Computed values

Ruddlesden–Popper Ba₃O₇Zr₂ | r²SCAN | calculated direct band gap 3.83 eV
WC-type tantalum arsenide, (213̄1) facet | r²SCAN | γ_surf 1.86 J m⁻²